Computed values

At the r2SCAN level, ZrCu4Al8 intermetallic [I4/mmm, tetragonal] shows an EFG V_zz (Zr) of -1.09 ×10²¹ V/m², a Zr quadrupolar asymmetry parameter η_Q of 0.00, a magnitude of e²qQ/h at the Zr site of 4.64 MHz, a maximum zirconium nuclear quadrupole resonance (NQR) frequency of 1.39 MHz, an EFG V_zz (Cu) of -1.96 ×10²¹ V/m² and a Cu quadrupolar asymmetry parameter η_Q of 0.40.
According to r2SCAN, CaAg2F8 [C2/c] has an EFG V_zz (Ag) of -23.8 ×10²¹ V/m², an Ag quadrupolar asymmetry parameter η_Q of 0.12, an EFG V_zz (Ca) of 0.49 ×10²¹ V/m², a Ca quadrupolar asymmetry parameter η_Q of 0.85, a magnitude of e²qQ/h at the Ca site of 0.482 MHz and a maximum calcium nuclear quadrupole resonance (NQR) frequency of 0.095 MHz.
At the r2SCAN+U+rVV10 level, CsNaMnCl4 [P21/m] shows an EFG V_zz (Cs) of -5.45 ×10²¹ V/m², a Cs quadrupolar asymmetry parameter η_Q of 0.40, a magnitude of e²qQ/h at the Cs site of 0.452 MHz, a maximum cesium nuclear quadrupole resonance (NQR) frequency of 0.095 MHz, an EFG V_zz (Na) of -0.70 ×10²¹ V/m² and a Na quadrupolar asymmetry parameter η_Q of 0.44.
At the r2SCAN level, Li3TiPt4 [I4/mmm] shows an EFG V_zz (Ti) of -0.38 ×10²¹ V/m², a Ti quadrupolar asymmetry parameter η_Q of 0.00, a magnitude of e²qQ/h at the Ti site of 2.28 MHz and a maximum titanium nuclear quadrupole resonance (NQR) frequency of 0.488 MHz.
According to r2SCAN+rVV10, mercury rhenium oxide (HgReO4) [P2_1/c, monoclinic] has an EFG V_zz (Re) of 5.39 ×10²¹ V/m², a magnitude of e²qQ/h at the Re site of 253 MHz and a maximum rhenium nuclear quadrupole resonance (NQR) frequency of 70.2 MHz.
According to r2SCAN, Pd3Ag2Al intermetallic [Cmmm, orthorhombic] has an EFG V_zz (Al) of -0.68 ×10²¹ V/m², an Al quadrupolar asymmetry parameter η_Q of 0.05, a magnitude of e²qQ/h at the Al site of 2.39 MHz and a maximum aluminum nuclear quadrupole resonance (NQR) frequency of 0.718 MHz.
At the r2SCAN level, WPt14Cu intermetallic [P4/mmm, tetragonal] shows an EFG V_zz (W) of -3.17 ×10²¹ V/m², a W quadrupolar asymmetry parameter η_Q of 0.00, an EFG V_zz (Cu) of 0.79 ×10²¹ V/m², a Cu quadrupolar asymmetry parameter η_Q of 0.00, a magnitude of e²qQ/h at the Cu site of 4.18 MHz and a maximum copper nuclear quadrupole resonance (NQR) frequency of 2.09 MHz.
At the r2SCAN level, LaNiRh4Sn2 intermetallic [R-3m, rhombohedral] shows an EFG V_zz (La) of -16.9 ×10²¹ V/m², a La quadrupolar asymmetry parameter η_Q of 0.00, a magnitude of e²qQ/h at the La site of 84.1 MHz, a maximum lanthanum nuclear quadrupole resonance (NQR) frequency of 18.0 MHz, an EFG V_zz (Ni) of 3.61 ×10²¹ V/m² and a Ni quadrupolar asymmetry parameter η_Q of 0.00.
At the r2SCAN level, lead titanium oxide (PbTiO4) [I4_1md, tetragonal] shows an EFG V_zz (Pb) of 20.2 ×10²¹ V/m², a Pb quadrupolar asymmetry parameter η_Q of 0.50, an EFG V_zz (Ti) of 3.26 ×10²¹ V/m², a Ti quadrupolar asymmetry parameter η_Q of 0.81, a magnitude of e²qQ/h at the Ti site of 19.5 MHz and a maximum titanium nuclear quadrupole resonance (NQR) frequency of 3.88 MHz.
At the r2SCAN+rVV10 level, praseodymium gold antimonide (Pr3Au3Sb4) [I-43d, cubic] shows an EFG V_zz (Sb) of -24.5 ×10²¹ V/m², a Sb quadrupolar asymmetry parameter η_Q of 0.00, a magnitude of e²qQ/h at the Sb site of 321 MHz and a maximum antimony nuclear quadrupole resonance (NQR) frequency of 96.4 MHz.
At the r2SCAN+rVV10 level, mercury thallium sulfide (Hg3Tl4S2) [C2/m, monoclinic] shows an EFG V_zz (S) of -3.15 ×10²¹ V/m², a S quadrupolar asymmetry parameter η_Q of 0.22, a magnitude of e²qQ/h at the S site of 5.28 MHz and a maximum sulfur nuclear quadrupole resonance (NQR) frequency of 2.66 MHz.
According to r2SCAN, Zr4C2BiS [P-6m2] has an EFG V_zz (C) of 0.34 ×10²¹ V/m², a C quadrupolar asymmetry parameter η_Q of 0.00, an EFG V_zz (Bi) of -52.5 ×10²¹ V/m², a Bi quadrupolar asymmetry parameter η_Q of 0.00, a magnitude of e²qQ/h at the Bi site of 536 MHz and a maximum bismuth nuclear quadrupole resonance (NQR) frequency of 89.4 MHz.